DFT results

In3AlP3As [Amm2]
functional: r2SCAN
d_max from Al to its first coordination shell: 2.491 Å